## MnPtF4 (I4/mcm)
PBE+U results
magnetic moment: 0.00 μB per formula unit

## Mg2HgAl (P4/mmm)
DFT (r2SCAN) results
magnetic moment: 0.00 μB per formula unit

## Y2Cr2S5 (R-3m)
r2SCAN+rVV10 results
remark: the magnetic order is undecided
magnetic moment: 0.00 μB per formula unit

## wurtz-stannite Cu2MnSiSe4
DFT-PBEsol results
remark: other calculations of this phase find no net moment
magnetic moment: 5.00 μB per formula unit

## BaFe2C2O7 (Cmcm)
PBE+U results
magnetic moment: 0.00 μB per formula unit

## Sr5Ca3Mn5Ti3O24 (P1)
r2SCAN+U results
magnetic moment: 3.00 μB per formula unit

## BaMn3S4 (R-3m)
DFT (r2SCAN) results
magnetic moment: 0.00 μB per formula unit

## Fe4NiPt5Cu2 (I4/mmm)
GAM results
remark: another spin order may be lower
magnetic moment: 14.39 μB per formula unit

## MnCo4Ni4 (I4/mmm)
DFT (r2SCAN) results
magnetic moment: 13.69 μB per formula unit

## Zn3Mn5O8 (I-43m)
r2SCANh results
magnetic moment: 0.00 μB per formula unit

## GdGa2AlO6 (R3)
r2SCAN+D3(BJ) results
remark: another spin order may be lower
magnetic moment: 7.0 μB per formula unit

## AgSb3 (R-3m)
r2SCAN+rVV10 results
magnetic moment: 0.00 μB per formula unit

## Fe2CoPd2Ni3 (Pmm2)
DFT (LDA) results
remark: another spin order may be lower
magnetic moment: 10.12 μB per formula unit

## MnScO3 (Cc)
DFT (r2SCAN) results
magnetic moment: 0.00 μB per formula unit

## Co4AlSiO8 (F-43m)
DFT (r2SCAN) results
remark: another spin order may be lower
magnetic moment: 13.00 μB per formula unit

## Mo6Fe7 mu phase
DFT (r2SCAN) results
magnetic moment: 0.00 μB per formula unit